When RePd2Co (I4/mmm) is calculated with DFT-PBEsol, the cell volume V (Z = 2) is 105.8 Å³.
When rhombohedral magnesium mercury silicide (Mg<sub>13</sub>HgSi<sub>7</sub>) (R3) is calculated with DFT-r2SCAN, the unit cell volume (hexagonal axes, 63 atoms) is 1336 Å³.
When TmAgTe₂ (I4̄2d) is calculated with r2SCAN+rVV10, the cell volume V (16 atoms) is 571.4 Å³.
We ran PBE+U on trigonal lithium cobalt indium fluoride (LiCoInF<sub>6</sub>) (P321) and found that its unit-cell volume is 334.5 Å³ and its number of atoms in the cell is 27.
We ran DFT-r2SCAN on trigonal Au<sub>4</sub>In<sub>3</sub>Sn<sub>3</sub> intermetallic (P3m1) and found that its volume of the unit cell (Z = 1) is 236.3 Å³.
We ran r2SCAN+D3(BJ)-ATM on monoclinic GaInAs<sub>2</sub>O<sub>8</sub> (C2) and found that its cell volume is 353.5 Å³, its number of formula units Z is 2 and its volume per atom is 14.73 Å³.
When tetragonal B<sub>3</sub>AlP<sub>4</sub> (P-4m2) is calculated with PET-OMAD-S+D3(BJ) (machine-learned potential), the volume of the conventional unit cell is 105.0 Å³, the number of formula units Z is 1 and the volume per atom is 13.13 Å³.
We ran DFT-r2SCAN on tetragonal BaGeN<sub>2</sub> (I-42d) and found that its cell volume V is 252.3 Å³, its number of atoms in the cell is 16 and its volume per atom is 15.77 Å³.